{"formula": "GaAlAsN", "sg": "P3m1", "xc": "DFT (LDA)", "density of states within about 0.2 eV of the Fermi level [states/eV per atom]": 0.145}
{"formula": "stannite CuZn2GaS4", "xc": "hybrid DFT (HSE06)", "energy of formation [eV/atom]": -0.9}